{"compound": "Ta-Ru-Rh compound TaRuRh₂", "space_group": "Cmcm", "method": "r2SCAN", "unit cell volume [Å³]": 231.2, "number of atoms in the cell": 16}
{"compound": "CrNb₃O₆ (chromium niobium oxide)", "space_group": "P1", "method": "r2SCAN+U", "unit cell volume [Å³]": 110.7, "number of atoms in the cell": 10, "volume per atom [Å³]": 11.07}
{"compound": "Ga₄PAsSb₂", "space_group": "I4̄2m", "method": "PET-OMat-S (machine-learned potential)", "unit cell volume (32 atoms) [Å³]": 831.4, "volume per atom [Å³]": 25.98}
{"compound": "Au-Ga-Sn compound AuGaSn", "space_group": "I4mm", "method": "PBEsol", "unit cell volume [Å³]": 120.5, "number of formula units Z": 2}
{"compound": "In₆S₂Te₇", "space_group": "C2/m", "method": "PBEsol", "unit cell volume (Z = 2) [Å³]": 845.8}
{"compound": "CSi₇", "space_group": "Pm", "method": "r2SCAN", "unit cell volume [Å³]": 138.4, "number of atoms in the cell": 8, "volume per atom [Å³]": 17.30}
{"compound": "Ge3Si5", "space_group": "Pmm2", "method": "PBEsol", "unit cell volume [Å³]": 168.8, "number of formula units Z": 1}
{"compound": "Sr-Mg-In-Ga compound Sr₃Mg₃In₂Ga", "space_group": "P6̄2m", "method": "PET-OMAD-S (machine-learned potential)", "unit cell volume (9 atoms) [Å³]": 258.0}